Simulation summary

r2SCAN+U run on tetragonal Ba2FeUO6 [I4/mmm] finished: conventional cell volume = 300.2 Å³, number of formula units Z = 2
HSE06 run on hexagonal KBC5 [P-6m2] finished: unit cell volume = 267.3 Å³, number of atoms in the cell = 21, volume per atom = 12.73 Å³